First-principles data

At the r²SCAN+rVV10 with HSE06 band edges level, interstitial Li in BiO(NO3) (space group Pcca) (in equilibrium with the phases into which the crystal would decompose) (remark: further charges may be stable) shows a formation energy in the +1 charge state with the Fermi level at the valence band maximum of -1.27 eV and a formation energy in the 0 charge state with the Fermi level at the valence band maximum of 2.01 eV.